| Formula | Symmetry | Method | Remark | Result |
|---|---|---|---|---|
| Na4SeSO8 | F222 | DFT (r2SCAN) | - | volume of the unit cell 736.7 Å³; number of atoms in the cell 56 |
| rhombohedral AlIn$_{3}$Fe$_{2}$CoO$_{10}$ | R3m | r²SCAN+U | - | volume of the unit cell (hexagonal axes, Z = 3) 590.6 Å³ |
| tetragonal Ga$_{2}$CoFeMn$_{2}$Mo$_{2}$ | P$\bar{4}$m2 | DFT-PBEsol | - | volume of the unit cell 97.50 Å³; number of formula units Z 1; volume per atom 12.19 Å³ |
| monoclinic Hf$_{5}$CPN$_{3}$ | Cm | PET-OMat-S (machine-learned potential) | - | volume of the unit cell 262.5 Å³; number of formula units Z 2 |
| monoclinic Au$_{21}$Ag$_{2}$Ba$_{4}$Cs$_{2}$ | C2/m | r²SCAN+rVV10 | - | volume of the unit cell (Z = 2) 1384 Å³ |
| rhombohedral Hg$_{4}$PbMg$_{2}$Te$_{7}$ | R3m | DFT-PBEsol | - | volume of the unit cell (hexagonal axes) 1501 Å³; number of formula units Z 3 |
| Sc2Mo | P4/nmm | DFT-PBEsol | - | volume of the unit cell 122.5 Å³; number of atoms in the cell 6 |
| orthorhombic HgMnS$_{2}$ | Pmc2$_{1}$ | DFT (r2SCAN) | not the ground state | volume of the unit cell 191.5 Å³; number of formula units Z 2 |
| triclinic CdBi$_{3}$O$_{5}$I | P$\bar{1}$ | r²SCAN+D4 | - | volume of the unit cell (Z = 2) 385.8 Å³; volume per atom 19.29 Å³ |
| orthorhombic AuCsO$_{2}$ | Cmcm | DFT-PBEsol | - | volume of the unit cell (Z = 4) 384.3 Å³ |
| raspite (WPbO$_{4}$) | - | hybrid DFT (HSE06) | - | volume of the unit cell 370.3 Å³; number of formula units Z 4; volume per atom 15.43 Å³ |
| GeTa2O7 | P21/c | r²SCAN+rVV10 | - | volume of the unit cell 440.8 Å³; number of formula units Z 4; volume per atom 11.02 Å³ |
| DyAu2Al2 | P4/nmm | DFT-PBEsol | - | volume of the unit cell (10 atoms) 193.9 Å³ |
| monoclinic AlGa$_{2}$InSe$_{6}$ | Cm | MACE-MPA-0+D3(BJ) (machine-learned potential) | doubtful: it relaxed to a cell whose proportions differ from the given one's by over 8% | volume of the unit cell 469.8 Å³; number of formula units Z 2 |
| FeDyO$_{3}$ orthoferrite | - | revPBE+D3 | - | volume of the unit cell 224.8 Å³; number of atoms in the cell 20 |
| monoclinic ordered GaI$_{0.5}$Br$_{0.5}$ | C2/m | rVV10 | - | volume of the unit cell 562.5 Å³; number of atoms in the cell 16 |
| orthorhombic Cd$_{3}$HgO$_{4}$ | Pmmm | DFT-PBEsol | - | volume of the unit cell 105.8 Å³; number of formula units Z 1; volume per atom 13.22 Å³ |
| trigonal TlNO$_{2}$ | P3$_{1}$21 | DFT (r2SCAN) | - | volume of the unit cell 196.9 Å³; number of atoms in the cell 12 |
| orthorhombic Ga$_{2}$RuMg | Cmcm | DFT (r2SCAN) | - | volume of the unit cell (Z = 4) 258.4 Å³ |
| Cs2AlH5 | P4/mmm | hybrid DFT (HSE06) | - | volume of the unit cell (8 atoms) 158.4 Å³ |
| monoclinic PbCaO$_{3}$ | C2/m | r²SCAN+rVV10 | - | volume of the unit cell 302.2 Å³; number of atoms in the cell 20 |
| tetragonal Al$_{2}$ZnSe$_{4}$ | P$\bar{4}$2m | DFT (r2SCAN) | - | volume of the unit cell 177.2 Å³; number of formula units Z 1 |
| monoclinic TiHf$_{3}$O$_{8}$ | C2/m | PET-OMat-S (machine-learned potential) | - | volume of the unit cell 292.4 Å³; number of formula units Z 2 |
| trigonal Ni$_{2}$PtCu$_{3}$ | P3m1 | PET-OMat-S (machine-learned potential) | - | volume of the unit cell (Z = 1) 73.87 Å³ |
| SiS2 | I213 | DFT (r2SCAN) | - | volume of the unit cell (Z = 12) 1028 Å³; volume per atom 28.56 Å³ |
| cubic BeTe | F$\bar{4}$3m | DFT (r2SCAN) | - | volume of the unit cell 181.2 Å³; number of formula units Z 4; volume per atom 22.65 Å³ |
| orthorhombic RhIn$_{3}$S$_{6}$ | Fdd2 | rev-vdW-DF2 | - | volume of the unit cell (Z = 8) 1734 Å³ |
| tetragonal AlAgAu$_{2}$ | P4/mmm | HISS | - | volume of the unit cell (4 atoms) 66.80 Å³ |
| tetragonal CuRu$_{2}$Hf | P4/mmm | DFT (LDA) | - | volume of the unit cell 55.96 Å³; number of formula units Z 1 |
| orthorhombic Sc$_{7}$Ni$_{2}$MgON$_{7}$H$_{2}$ | Pmmm | DFT (r2SCAN) | - | volume of the unit cell 207.4 Å³; number of atoms in the cell 20 |
| rock-salt LiCl | Fm-3m | DFT-PBE | - | volume of the unit cell 135.9 Å³; number of formula units Z 4; volume per atom 16.99 Å³ |
| rhombohedral ZrSc$_{2}$MgO$_{6}$ | R3 | DFT (r2SCAN) | - | volume of the unit cell (hexagonal axes) 348.9 Å³; number of atoms in the cell 30 |